Na4AgVCl8 [Cmmm] / r2SCAN+U+rVV10 / mean Bader basin volume (Na) 9.0 Å³ / mean Bader basin volume (Ag) 20.3 Å³ / mean Bader basin volume (V) 9.5 Å³ / mean Bader basin volume (Cl) 32.1 Å³
InPt2Mg2Sc5 [P4/mbm] / DFT-r2SCAN / mean Bader basin volume (Sc) 13.7 Å³ / mean Bader basin volume (Mg) 18.3 Å³ / mean Bader basin volume (Pt) 39.9 Å³ / mean Bader basin volume (In) 40.3 Å³